DFT results

Q: What does DFT-r2SCAN give for Rb₅Li₆B₁₁O₂₂ in C2?
A: The α_e is 4.63, the E_b (electron polaron) is 204 meV, the polaron-renormalized electron effective mass is 2.1 m_e, the hole Fröhlich parameter α_h is 24.7 and the mean longitudinal optical phonon energy is 41 meV.

Task: estimate the r2SCAN+rVV10 and r2SCAN result for 3R-MoTe2 in R3m.
Answer: α_e 0.065, E_b (electron polaron) 2.0 meV, polaron-renormalized electron effective mass 0.56 m_e, hole Fröhlich parameter α_h 0.101, stabilisation energy of the hole polaron 3.1 meV and hole polaron effective mass 1.4 m_e